Calculated properties

Within DFT-r2SCAN, cubic perovskite RbCaF₃ is found to have an electronic permittivity of 2.08, an ionic permittivity of 11.1, a refractive index of 1.44, a birefringence of 0.000, a reflectance below the gap of 0.033 and an electronic polarisability of 5.56 Å³ per formula unit. An aluminum vacancy in monoclinic Al₂Te₅ in C2/m was studied in DFT-HSE06, where its transition level above valence band (-2/-3) equals 0.91 eV and its transition level below conduction band (-2/-3) equals 0.51 eV. orthorhombic KNiPaO₄ in Imma was studied in r2SCAN+U, where its hole mass (along c) equals 6.2 m_e and its hole mass (along a) equals 12 m_e. Within r2SCAN+rVV10 and r2SCAN, MgH2P2O6·4H2O in P-1 is found to have an electron Frohlich coupling of 2.92, an electron polaron binding of 255 meV, an electron polaron mass of 1.8 m_e, a hole Frohlich coupling of 6.20 and a mean longitudinal polar phonon of 84 meV.